DFT results

We ran r2SCAN on BaIn₂GaSn (Imm2) and found that its permittivity at 633 nm (ε1) is 1.8 and its permittivity at 633 nm (ε2) is 26.